r²SCAN+U and HSE06 predicts that LiCeO₂ (space group #14) has a frequency of the highest polar LO mode of 665 cm⁻¹. r²SCAN+U and HSE06 predicts that Cr(BF₄)F (space group #15) has a frequency of the highest polar LO mode of 1210 cm⁻¹. r²SCAN and HSE06 predicts that Ca₂Ag₃RuO₆ (space group #12) has a frequency of the highest polar LO mode of 690 cm⁻¹. r2SCAN predicts that Li4Ga3Si3O12Cl (space group P-43n) has a frequency of the highest polar LO mode of 1012 cm⁻¹. r2SCAN predicts that Ca₂AlRhO₅ (space group #36) has a frequency of the highest polar LO mode of 803 cm⁻¹. r2SCAN gives Ba₂WO₃F₄ (space group #9) a frequency of the highest polar LO mode of 975 cm⁻¹. r2SCAN gives GeO (space group P212121) a frequency of the highest polar LO mode of 662 cm⁻¹. r2SCAN predicts that SrHfGeO₅ (space group #15) has a frequency of the highest polar LO mode of 821 cm⁻¹. r²SCAN+U and HSE06 predicts that Sr₂YMoO₆ (space group #12) has a frequency of the highest polar LO mode of 759 cm⁻¹. r2SCAN gives Y₃O₄Cl (space group #63) a frequency of the highest polar LO mode of 647 cm⁻¹. r²SCAN+U and HSE06 predicts that CuCrF₅ (space group #15) has a frequency of the highest polar LO mode of 754 cm⁻¹. r²SCAN and r²SCAN+rVV10 gives Te₂Se (space group #160) a frequency of the highest polar LO mode of 205 cm⁻¹. r2SCAN gives YHSe (space group #187) a frequency of the highest polar LO mode of 1190 cm⁻¹. r2SCAN gives Nd₂Ta₂O₇Cl₂ (space group #12) a frequency of the highest polar LO mode of 907 cm⁻¹. r²SCAN+U and HSE06 gives scheelite-type UGeO₄ a frequency of the highest polar LO mode of 806 cm⁻¹. r2SCAN predicts that CuNiSbS3 (space group P212121) has a frequency of the highest polar LO mode of 362 cm⁻¹.